Calculated properties

formula & space group & functional & remark & total magnetic moment per formula unit [μB] \\
\hline
thiogallate-type CdAl₂S₄ & - & PBEsol & - & 0.00 \\
trigonal ScAlN₂ & P3m1 & HSE06 & - & 0.00 \\
tetragonal EuFe₉Ga₂ & I4₁/amd & PBE+U & another spin order may be lower & 13.57 \\
tetragonal Zr₃Tc₂Ag & P4/mmm & r2SCAN+rVV10 & - & 0.00 \\